Within r²SCAN, La8AgAuAl2 (I4/mmm) (+4.5% shear strain between [100] and [001]) is found to have a lowest zone-center optical phonon frequency (negative if imaginary) of 32.92 cm-1.
Ba$_{2}$GeSe$_{4}$ (#40) (-2.4% biaxial strain in the (001) plane) was studied in GGA-PBEsol, where its lowest zone-center optical phonon frequency (negative if imaginary) equals 28.62 cm-1, its orientationally averaged electronic relative permittivity ε$_{r}$,∞ equals 6.491 and its n$_{∞}$ (orientational average) equals 2.548.
Zn$_{4}$MgSe$_{5}$ (#160) was studied in PET-OMAD-S+D3(BJ) (machine-learned potential), where its lowest zone-center optical phonon frequency (negative if imaginary) equals 31.03 cm-1, its average κ$_{L}$ at room temperature equals 11.39 W m-1 K-1, its κ$_{L}$ perpendicular to c at room temperature equals 12.25 W m-1 K-1, its phonon thermal conductivity along the c-axis at room temperature equals 9.685 W m-1 K-1 and its isotopically pure lattice thermal conductivity κ$_{pure}$ at room temperature, averaged over x, y and z equals 11.89 W m-1 K-1.
Within r²SCAN, Ti4Bi2Sb5As (Amm2) is found to have a lowest zone-center optical phonon frequency (negative if imaginary) of 60.74 cm-1.
Within r²SCAN, BaSiF$_{6}$ (#166) is found to have a lowest zone-center optical phonon frequency (negative if imaginary) of -35.89 cm-1.
GeTe$_{2}$ (#14) (at 1.5 GPa) was studied in r2SCAN+D3(BJ), where its lowest zone-center optical phonon frequency (negative if imaginary) equals 30.55 cm-1.
Ga$_{4}$PtCu$_{3}$ (#123) was studied in PET-OMat-S (machine-learned potential), where its lowest zone-center optical phonon frequency (negative if imaginary) equals 11.78 cm-1.
Within MACE-MPA-0 (machine-learned potential), ZnMn$_{2}$Sc$_{3}$ (#123) is found to have a lowest zone-center optical phonon frequency (negative if imaginary) of 90.75 cm-1.